Calculated properties

When Mn3Pb (space group Cmcm, No. 63) is calculated with r2SCAN (remark: doubtful), the unit-cell volume (Z = 4) is 288.8 Å³ and the volume per atom is 18.05 Å³. When Fe5In (space group P-3m1, No. 164) is calculated with LDA, the volume of the unit cell (6 atoms) is 71.72 Å³. We ran r2SCAN on MgTiNiIr (space group F-43m, No. 216) and found that its unit cell volume (Z = 4) is 225.4 Å³ and its volume per atom is 14.09 Å³. We ran r2SCAN+U on Ba2NpNbO6 (space group C2/m, No. 12) and found that its unit cell volume is 317.0 Å³ and its number of formula units Z is 2. When K2Te5 (space group C2/m, No. 12) is calculated with MACE-MPA-0 (machine-learned potential), the conventional cell volume is 546.8 Å³ and the number of atoms in the cell is 14. We ran PBEsol on PdNiSi2 (space group Pmn2_1, No. 31) and found that its unit-cell volume (Z = 2) is 106.0 Å³ and its volume per atom is 13.26 Å³. We ran r2SCAN on Sr12Be17O29 (space group F-43m, No. 216) and found that its conventional cell volume (Z = 4) is 3090 Å³. When AgAu2Al (space group P6_3/mmc, No. 194) is calculated with HSE06, the unit cell volume (8 atoms) is 143.4 Å³ and the volume per atom is 17.93 Å³. We ran PBE on Cr3Fe2NiC (space group Fd-3m, No. 227) and found that its volume of the unit cell (Z = 16) is 1186 Å³. When AgInSTe (space group Cc, No. 9) is calculated with HSE06, the unit cell volume is 466.3 Å³ and the number of formula units Z is 4. We ran r2SCAN+U on Co2GeO5 (space group C2/m) and found that its unit cell volume is 155.2 Å³, its number of atoms in the cell is 16 and its volume per atom is 9.700 Å³. When delafossite CoPdO2 is calculated with r2SCAN+D3, the unit cell volume (hexagonal axes, 12 atoms) is 121.6 Å³.